Within LAK, SbFeO3 (#160) (remark: other calculations of this phase find no net moment) is found to have a total magnetic moment of 4.99 μB per formula unit.